DFT results

SnS2/HfNBr vdW heterojunction | r2SCAN+rVV10 | interlayer binding energy: 13.1 meV/Å² | d_interlayer: 3.46 Å | interface dipole barrier: 0.0471 eV
MoTeSe/WSeS vdW heterojunction | r2SCAN+rVV10 | interlayer binding energy: 17.45 meV/Å² | d_interlayer: 3.443 Å | interface dipole barrier: -0.008 eV